First-principles data

Formula; Space group; System; Method; E_form [eV per atom]
ordered Hf₀.₈Ti₀.₂Rh; P4/mmm; -; DFT (r2SCAN); -0.85
KNaCdO₂ (potassium sodium cadmium oxide); C2/c; -; DFT (r2SCAN); -1.32
magnesium orthotellurate (Mg₃TeO₆); P2₁/c; -; DFT (r2SCAN); -2.29
Fe-Co-Rh compound Fe₈Co₂Rh; C2/m; -; DFT (r2SCAN); -0.13
Zr-Ni-In compound Zr₃NiIn₂; P-3m1; -; DFT (r2SCAN); -0.20
Ta₂V₀.₂₅Cr₀.₇₅O₆; P4₂/mnm; random-alloy phase; r2SCAN+U; -2.94
Bi2MgSnO6; P21/c; -; r2SCAN+rVV10; -1.85
CuHg2AlS4; I-4; -; DFT (r2SCAN); -0.61